First-principles data

r2SCAN gives BaPt5Ge2 in Immm a rise of the highest Raman-active line for 1% of linear compression of 13.7 cm⁻¹.